First-principles data

| formula | symmetry | functional | no | refractive index nc (E ∥ c) |
|---|---|---|---|---|
| Sr4Al6MoO16 | I-4m2 | r2SCAN | 1.625 | 1.632 |